Computed values

MACE-MPA-0 (machine-learned potential) run on NiAgCu3 [R3m] finished: unit cell volume (hexagonal axes, Z = 3) = 197.0 Å³
r2SCAN-L run on Co4SiGe [P4/mmm, #123] finished: unit cell volume = 75.38 Å³, number of formula units Z = 1
SevenNet-0 (machine-learned potential) run on Ba4Sr2ZrO8 [I4/mmm, #139] finished: volume of the conventional unit cell (Z = 2) = 608.6 Å³
LDA run on PdReTe4 [P-3m1] finished: unit cell volume = 145.9 Å³, number of formula units Z = 1
PET-OMAD-S (machine-learned potential) run on Nb4Ta2C3 [C2/m, #12] finished: cell volume V (Z = 2) = 247.6 Å³, volume per atom = 13.75 Å³
PET-OMAD-S (machine-learned potential) run on CsCl-type thallium chloride finished: cell volume (2 atoms) = 53.49 Å³
r2SCAN+rVV10 run on AlTi2V2N3 [P63/mmc, #194] finished: unit cell volume (Z = 2) = 171.0 Å³
r2SCAN+rVV10 run on wurtzite aluminum nitride finished: cell volume (4 atoms) = 41.48 Å³
GGA-PBE run on InAlB2P4 [R3m] finished: unit cell volume (hexagonal axes) = 414.5 Å³, number of formula units Z = 3
r2SCAN+D3(BJ) run on ordered CuS0.5Te0.5 [P4mm, #99] finished: unit cell volume = 76.32 Å³, number of atoms in the cell = 4
r²SCAN run on TaCoNi2 [Pmmn, #59] finished: unit cell volume = 96.48 Å³, number of formula units Z = 2
HSE run on ordered K0.5Na0.5CuBr2 [I222, #23] finished: cell volume (16 atoms) = 499.7 Å³, volume per atom = 31.23 Å³
r2SCAN+rVV10 run on C37H28O4 [I-4, #82] finished: volume of the unit cell (138 atoms) = 1414 Å³, volume per atom = 10.25 Å³
r²SCAN run on Hf3N [R-3c, #167] finished: cell volume V (hexagonal axes, 24 atoms) = 416.2 Å³
r²SCAN run on La6CoZn2 [P-62m, #189] finished: cell volume V = 254.8 Å³, number of formula units Z = 1
HSE run on HfTiMnCo [P4mm] finished: unit-cell volume = 56.73 Å³, number of formula units Z = 1, volume per atom = 14.18 Å³
r²SCAN run on Y8GaSe4S3 [R-3m, #166] finished: volume of the conventional unit cell (hexagonal axes) = 1115 Å³, number of atoms in the cell = 48
r2SCAN+D3(BJ) run on carbon diselenide (CSe2) [Pbcn, #60] finished: unit-cell volume (12 atoms) = 356.3 Å³
r2SCAN+rVV10 run on Rb2MgCl4 [I4/mmm, #139] finished: unit-cell volume = 394.2 Å³, number of atoms in the cell = 14
r²SCAN run on Nb2Se [C2/m, #12] finished: unit-cell volume = 455.0 Å³, number of formula units Z = 8
LDA run on GeSc2TiO6 [R3, #146] finished: conventional cell volume (hexagonal axes, Z = 3) = 341.6 Å³
GGA-PBEsol run on CaCuBiTe3 [P21/m] finished: unit cell volume (Z = 2) = 350.4 Å³
PET-OMat-S (machine-learned potential) run on MgZn2Se3 [Imm2] finished: volume of the conventional unit cell (12 atoms) = 296.6 Å³
GGA-PBEsol run on D022 tantalum trialuminide finished: cell volume = 124.7 Å³, number of formula units Z = 2, volume per atom = 15.59 Å³
PET-MAD-S 1.6 (machine-learned potential) run on LiF2H [R-3m, #166] finished: volume of the unit cell (hexagonal axes) = 99.97 Å³, number of atoms in the cell = 12
SCAN run on KNbS3 [Pm-3m] finished: cell volume V = 113.9 Å³, number of formula units Z = 1
HSE run on A15 Cr3Ir finished: cell volume = 115.3 Å³, number of formula units Z = 2
GGA-PBEsol run on Fe2Co3Ga [P-3m1, #164] finished: unit cell volume = 133.3 Å³, number of formula units Z = 2
r²SCAN run on MgScTa [P3m1, #156] finished: cell volume = 62.94 Å³, number of atoms in the cell = 3
rev-vdW-DF2 run on α-potassium ytterbium tungstate finished: unit cell volume (Z = 4) = 627.8 Å³, volume per atom = 13.08 Å³
r2SCAN+U run on Li2Ni3(P2O7)2 [P21/c, #14] finished: volume of the conventional unit cell (Z = 2) = 491.3 Å³, volume per atom = 10.68 Å³
r²SCAN run on CuMg4O5 [I4/mmm, #139] finished: unit cell volume = 185.8 Å³, number of formula units Z = 2